Computed values

derived from diffusion Monte Carlo on cohesion (with LDA's fixed nodes, against r2SCAN+rVV10) predicts that RbIO3 (R3m) has a decrease in cohesive energy E_coh with diffusion Monte Carlo (DMC) of 0.24 eV/atom.
derived from diffusion Monte Carlo on cohesion (with LDA's fixed nodes, against r2SCAN) predicts that Ca2Si (Fm-3m) has a decrease in cohesive energy E_coh with diffusion Monte Carlo (DMC) of 0.23 eV/atom.
derived from diffusion Monte Carlo on cohesion (with LDA's fixed nodes, against r2SCAN+rVV10) gives cubic lithium antimonide a decrease in cohesive energy E_coh with diffusion Monte Carlo (DMC) of 0.07 eV/atom.
derived from diffusion Monte Carlo on cohesion (with LDA's fixed nodes, against r2SCAN+rVV10) gives ClF3 (Imm2) a decrease in cohesive energy E_coh with diffusion Monte Carlo (DMC) of 0.26 eV/atom.